Computed values

HISS predicts that cubic aluminum phosphide (+1.5% [110]/[001] shear strain) has a calculated minimum vertical band gap of 4.646 eV. Measurements on unstrained AlP (zincblende, F-43m) find a smallest direct gap of 3.63 eV (4 K, optical).
r²SCAN predicts that Ag$_2$CuAlSe$_4$ (#82) has a distance between the nearest copper and selenium atoms of 2.38 Å, a distance between the nearest aluminum and selenium atoms of 2.40 Å and a distance between the nearest silver and selenium atoms of 2.60 Å.
r²SCAN0 gives Tl$_3$F$_5$ (#62) a calculated minimum direct energy gap of 4.39 eV, a mass per unit volume of 8.41 g/cm³ and an energy above the convex hull of competing phases of -13 meV per atom.
r²SCAN predicts that Sr$_2$CuAu$_3$Zn$_4$ (#115) has an absorption cross section per unit volume of a small sphere in water from 400 to 700 nm of 21 μm²/μm³ and an absorption cross section per unit volume of a small sphere in water from 700 to 1350 nm of 4.0 μm²/μm³.
r²SCAN predicts that the (150) face of mercuric fluoride (HgF$_2$) (#64) (remark: perhaps lowered by a distortion) has a specific surface energy of 0.41 J/m².
DD-RSH-CAM with spin-orbit coupling gives Na$_8$HgTe$_4$ (#123) a calculated energy gap of 2.01 eV.
r²SCAN gives AcIBrF (#160) an E$_g$ (r2SCAN, no SOC) of 4.04 eV.
AM05 predicts that FeCoNi$_2$ (#139) ((001) biaxial strain, ε = -2.4%) has a density of electronic states g(E) within roughly 0.2 eV on either side of the Fermi level of 0.666 states/eV per atom, a mean Fermi speed of 3.442 10⁵ m/s, a spin polarisation near the Fermi level of -48.39 % and a largest local magnetic moment (spin contribution) of 2.653 μB.
r²SCAN+rVV10 shifted to the HSE06 gap gives Pb$_2$YPaS$_6$ (#146) a direct optical absorption onset E$_{onset}$ at 1 μm⁻¹ of 2.93 eV, a calculated absorption onset relative to the band gap of 0.28 eV, a direct optical absorption onset E$_{onset}$ at 10 μm⁻¹ of 3.16 eV, a direct optical absorption coefficient α at λ = 589 nm of 0.00 per μm and an ideal PCE at 0.5 μm absorber thickness (direct transitions only) of 4.9 %.
r²SCAN gives YTeCl (P4/nmm) a volume of 25.5 A^3/atom.
HSE06 gives Li$_2$MnS$_2$ (#72) a calculated minimum direct energy gap of 3.92 eV.
DSH+SOC predicts that PbLaLiSeTe$_2$ (#63) has a calculated minimum vertical band gap of 1.907 eV.
r²SCAN + spin-orbit coupling predicts that electrons as charge carriers in Ga$_2$Ge$_2$O$_7$ (#14) has a S (300 K, doping 1e+18 cm⁻³) of -345 μV/K, a S (300 K, doping 1e+19 cm⁻³) of -161 μV/K and a S (300 K, doping 1e+20 cm⁻³) of -45 μV/K.
r²SCAN+D3(BJ)-ATM predicts that LuSc$_3$Zn$_2$In$_2$ (#107) has a volume of 20.6 A^3/atom.
r²SCAN + spin-orbit coupling gives calcium oxide (CaO) (#63) a VB spin splitting of 0.00 meV, a spin-splitting coefficient α$_{VB}$ of 0.00 eV Å, a spin-splitting energy ΔE (CB) of 0.00 meV and a k-linear conduction-band spin-splitting coefficient of 0.00 eV Å.
PET-OMat (a learned potential that was trained on PBE), at its own relaxed structure and not DFT's gives MoPt (Pmma) a ΔH$_f$ of -0.34 eV/atom.
HSE06 gives In vacancy in amorphous In2O3 (remark: this method missed its lab check; a learned potential made the glass; often inside a band) a standard deviation of the site distribution of vertical levels for the -2 to -3 transition, referenced to the valence band top of 0.21 eV.
r²SCAN+rVV10 gives C13H9N3O4Se (P-1) a N 2p PDOS per atom integrated over occupied states of 3.0, a centroid of the occupied N 2p PDOS (E$_{VBM}$ = 0) of -4.36 eV, a Se 4p PDOS per atom integrated over occupied states of 3.1 and a centroid of the occupied Se 4p PDOS (E$_{VBM}$ = 0) of -3.16 eV.
r²SCAN+rVV10 gives I4/mmm MoSi2(101) on P6222 TaGe2(0001) a work of separation W$_{sep}$ of 2.92 J/m², a shortest interfacial contact distance of 2.31 Å and a contact potential difference Φ(MoSi$_2$) − Φ(TaGe$_2$) of 0.56 eV.
r²SCAN predicts that ScHfZrCu (#99) has a Hf NQCC (absolute value) of 296 MHz, a highest zero-field quadrupole resonance frequency of the Hf nuclei of 63.5 MHz, a zirconium electric field gradient (V$_{zz}$) of -3.44 ×10²¹ V/m², a Zr quadrupolar asymmetry parameter η$_Q$ of 0.00, a Zr NQCC (absolute value) of 14.6 MHz and a highest zero-field quadrupole resonance frequency of the Zr nuclei of 4.39 MHz.
r²SCAN+rVV10 gives amorphous Si$_{0.61}$Al$_{0.39}$O$_{1.8}$ (remark: a learned potential made the glass) a mass density ρ$_m$ of 2.390 g/cm³, an E-modulus of 77.888 GPa, a mean cation coordination number of 4.065, a mean bond length ⟨d⟩ of 1.681 Å and an energy of formation of -3.000 eV/atom.
SG4 gives CsMg$_4$P$_2$As (#123) (remark: doubtful) a mean electronic dielectric constant ε$_∞$ of 7.134 and a polarization-averaged long-wavelength refractive index of 2.671.
r²SCAN gives SrAg$_2$GeS$_2$Se$_2$ (#5) an electron effective mass of 0.24 m₀.
r²SCAN gives BaPdN (#131) an ε″ (interband, 0.5 eV) of 18, an ε″ (interband, 0.75 eV) of 12, an ε″ (interband, 1 eV) of 4.8, an ε″ (interband, 1.25 eV) of 2.6, an ε″ (interband, 1.5 eV) of 2.5 and an ε″ (interband, 2 eV) of 3.3.